Computed values

We ran r2SCAN on AgOsY2C (P4/mmm, No. 123) and found that its unit-cell volume (5 atoms) is 96.68 Å³.
We ran r2SCAN on La5SiTe4 (I4/m, No. 87) and found that its unit-cell volume is 673.2 Å³, its number of formula units Z is 2 and its volume per atom is 33.66 Å³.
When RuBaO4 (Pnma, No. 62) is calculated with PBEsol, the unit-cell volume is 382.3 Å³, the number of atoms in the cell is 24 and the volume per atom is 15.93 Å³.
When hexagonal yttrium indium oxide (P6_3cm, No. 185) is calculated with BLYP, the unit-cell volume is 444.0 Å³ and the number of formula units Z is 6.
We ran rVV10 on CuNi2Te2S4 (Cm, No. 8) and found that its unit-cell volume (18 atoms) is 336.5 Å³ and its volume per atom is 18.70 Å³.
When Ca3CuSn2 (P4/mmm) is calculated with SevenNet-l3i5 (machine-learned potential), the unit-cell volume (6 atoms) is 159.0 Å³.
When B1 yttrium bismuthide is calculated with PBE, the unit-cell volume is 253.3 Å³ and the number of formula units Z is 4.
We ran r2SCAN+rVV10 on CaGe3Cl8 (Cm, No. 8) and found that its unit-cell volume (24 atoms) is 711.6 Å³ and its volume per atom is 29.65 Å³.
When Sc7Si2Te2 (Imm2, No. 44) is calculated with r2SCAN, the unit-cell volume (Z = 2) is 488.0 Å³.
When C7H9NO2Se (P1, No. 1) is calculated with r2SCAN+D3(BJ), the unit-cell volume (Z = 2) is 389.6 Å³ and the volume per atom is 9.740 Å³.
When LiYSTe (R-3m, No. 166) is calculated with vdW-DF2, the unit-cell volume (hexagonal axes, Z = 6) is 644.5 Å³ and the volume per atom is 26.85 Å³.
We ran SG4 on ZnCd3S4 (P-43m, No. 215) and found that its unit-cell volume is 186.2 Å³ and its number of formula units Z is 1.
When ZrRb2Br6 (Fm-3m, No. 225) is calculated with r2SCAN, the unit-cell volume (36 atoms) is 1249 Å³.
When Bi4AuGd2 (P-4m2, No. 115) is calculated with r2SCAN+rVV10, the unit-cell volume (7 atoms) is 200.6 Å³.
We ran rVV10 on C6H7IO3 (P1, No. 1) and found that its unit-cell volume is 180.6 Å³ and its number of atoms in the cell is 17.
We ran r2SCAN on ZnCd4Se2Te3 (R3m, No. 160) and found that its unit-cell volume (hexagonal axes) is 938.8 Å³ and its number of formula units Z is 3.